DFT results

Q: What does HSEsol give for SnNb2O6 (space group C2/c)?
A: The volume of the conventional unit cell (Z = 4) is 454.3 Å³.